Simulation summary

1. Mn2O(PO4) in P-1: r²SCAN+U Neel temperature 43 K, mean field temperature 223 K, Curie Weiss temperature 114 K, magnon bandwidth 51 meV, fastest magnon speed 3.7 km/s
2. BaCrSi4O10 in P4/ncc: r²SCAN+U Neel temperature 0.74 K, mean field temperature 0.98 K, Curie Weiss temperature -1.2 K, magnon bandwidth 0.14 meV, fastest magnon speed 0.079 km/s